Simulation summary

According to DFT (r2SCAN), trigonal Ti₃VSn₂N₂ (space group P3m1, no. 156) has a mean Bader charge (Ti) of 1.44 e, a mean Bader charge (V) of 1.17 e, a mean Bader charge (Sn) of -0.84 e and a mean Bader charge (N) of -1.90 e. At the DFT (r2SCAN) level, trigonal Sc₂Pd₄In₃ (space group P3̄m1, no. 164) shows a mean Bader charge (Sc) of 1.62 e, a mean Bader charge (Pd) of -0.94 e and a mean Bader charge (In) of 0.18 e. According to DFT (r2SCAN), K2Ti2S5 (space group C2/c) has a mean Bader charge (K) of 0.83 e, a mean Bader charge (Ti) of 1.84 e and a mean Bader charge (S) of -1.07 e. According to r²SCAN+U, monoclinic Na₂Ni₃F₈ (space group C2/m, no. 12) has a mean Bader charge (Na) of 0.91 e, a mean Bader charge (Ni) of 1.47 e and a mean Bader charge (F) of -0.78 e. At the DFT (r2SCAN) level, Ca2Co5Si4 (space group Fmmm) shows a mean Bader charge (Ca) of 1.40 e, a mean Bader charge (Co) of -0.68 e and a mean Bader charge (Si) of 0.15 e. According to DFT (r2SCAN), monoclinic Y₃Cu₃Si (space group C2/m, no. 12) has a mean Bader charge (Y) of 1.57 e, a mean Bader charge (Cu) of -1.19 e and a mean Bader charge (Si) of -1.12 e. At the DFT (r2SCAN) level, hexagonal CeRh₆Si₄ (space group P6̄m2, no. 187) shows a mean Bader charge (Ce) of 1.61 e, a mean Bader charge (Rh) of -0.70 e and a mean Bader charge (Si) of 0.65 e. At the DFT (r2SCAN) level, tetragonal PdPtSb (space group P4/nmm, no. 129) shows a mean Bader charge (Pd) of -0.19 e, a mean Bader charge (Pt) of -0.49 e and a mean Bader charge (Sb) of 0.68 e. At the DFT (r2SCAN) level, hexagonal Zr₃NiRhPdAl₃ (space group P6̄, no. 174) shows a mean Bader charge (Zr) of 1.57 e, a mean Bader charge (Ni) of -2.95 e, a mean Bader charge (Rh) of -2.47 e, a mean Bader charge (Pd) of -2.21 e and a mean Bader charge (Al) of 0.97 e. At the DFT (r2SCAN) level, Sc6Zn2CN (space group Fm-3m) shows a mean Bader charge (Sc) of 1.51 e, a mean Bader charge (Zn) of -2.30 e, a mean Bader charge (C) of -2.39 e and a mean Bader charge (N) of -2.06 e. According to DFT (r2SCAN), tetragonal SrBe(OH)₄ (space group I4₁/acd, no. 142) has a mean Bader charge (Sr) of 1.67 e, a mean Bader charge (Be) of 1.76 e, a mean Bader charge (O) of -1.41 e and a mean Bader charge (H) of 0.55 e. At the r²SCAN+rVV10 level, HgZnSe2 (space group R3m) shows a mean Bader charge (Hg) of 0.42 e, a mean Bader charge (Zn) of 0.84 e and a mean Bader charge (Se) of -0.63 e. At the DFT (r2SCAN) level, orthorhombic GdFeON (space group Pca2₁, no. 29) shows a mean Bader charge (Gd) of 2.04 e, a mean Bader charge (Fe) of 0.90 e, a mean Bader charge (O) of -1.37 e and a mean Bader charge (N) of -1.57 e. At the r²SCAN+rVV10 level, orthorhombic Cs₂PdSb₂ (space group Cmcm, no. 63) shows a mean Bader charge (Cs) of 0.72 e, a mean Bader charge (Pd) of -0.51 e and a mean Bader charge (Sb) of -0.46 e. According to r²SCAN+rVV10, orthorhombic antimony (Sb) (space group Pmma, no. 51) has a mean Bader charge (Sb) of 0.00 e. At the DFT (r2SCAN) level, monoclinic KBiP₄O₁₂ (space group P2₁, no. 4) shows a mean Bader charge (K) of 0.89 e, a mean Bader charge (Bi) of 2.27 e, a mean Bader charge (P) of 3.88 e and a mean Bader charge (O) of -1.56 e. According to r²SCAN+rVV10, K2ZrBr2Cl4 (space group C2/m) has a mean Bader charge (K) of 0.88 e, a mean Bader charge (Zr) of 2.40 e, a mean Bader charge (Br) of -0.66 e and a mean Bader charge (Cl) of -0.71 e. According to r²SCAN+U, BiCu2O4 (space group Fddd) has a mean Bader charge (Bi) of 2.14 e, a mean Bader charge (Cu) of 1.19 e and a mean Bader charge (O) of -1.13 e. According to r²SCAN+rVV10, monoclinic Cs₆Cl₅ (space group C2/m, no. 12) has a mean Bader charge (Cs) of 0.79 e and a mean Bader charge (Cl) of -0.87 e. At the DFT (r2SCAN) level, orthorhombic V₅Fe₆Ga (space group Immm, no. 71) shows a mean Bader charge (V) of 0.83 e, a mean Bader charge (Fe) of -0.64 e and a mean Bader charge (Ga) of -0.31 e. At the r²SCAN+rVV10 level, tetragonal Rb₄VTe₄ (space group P4₂/nmc, no. 137) shows a mean Bader charge (Rb) of 0.79 e, a mean Bader charge (V) of 1.20 e and a mean Bader charge (Te) of -1.09 e. At the DFT (r2SCAN) level, orthorhombic Ga₂MoO₄(SeO₃)₂ (space group Pnma, no. 62) shows a mean Bader charge (Ga) of 2.05 e, a mean Bader charge (Mo) of 2.73 e, a mean Bader charge (Se) of 2.17 e and a mean Bader charge (O) of -1.12 e. According to DFT (r2SCAN), Ba2Au3Ge (space group Pmm2) has a mean Bader charge (Ba) of 1.35 e, a mean Bader charge (Au) of -0.79 e and a mean Bader charge (Ge) of -0.35 e. According to DFT (r2SCAN), tetragonal Ca₄Pd₃Ag (space group P4/mmm, no. 123) has a mean Bader charge (Ca) of 1.34 e, a mean Bader charge (Pd) of -1.43 e and a mean Bader charge (Ag) of -1.06 e.